DFT results

Calculations on tetragonal intermetallic InMn2Rh3 (P4/mmm) with DFT-PBEsol (remark: another spin order may be lower) yield a net moment of 8.23 μB/formula unit.
Calculations on triclinic Rb12Zr6AsF33 (P1) with DFT (r2SCAN) yield a net moment of 0.00 μB/formula unit.
Calculations on hexagonal intermetallic NaLiPd2 (P-6m2) with DFT (r2SCAN) yield a net moment of 0.00 μB/formula unit.
With DFT-PBEsol, we obtain for tetragonal intermetallic Fe2Pd3Au (P4/mmm) a net moment of 6.84 μB/formula unit.
Calculations on monoclinic MnTe2S6 (C2/m) with BEEF-vdW (remark: other calculations of this phase find no net moment) yield a net moment of 3.00 μB/formula unit.
With DFT (LDA), we obtain for hexagonal intermetallic Ca2Os3Zn (P63/mmc) a net moment of 0.00 μB/formula unit.
With DFT (r2SCAN), we obtain for tetragonal Ba2Mn2CoAs2O2 (I4/mmm) a net moment of 0.00 μB/formula unit.
With DFT (r2SCAN), we obtain for orthorhombic cobalt nickel germanide CoNi2Ge2 (Pnma) a net moment of 0.00 μB/formula unit.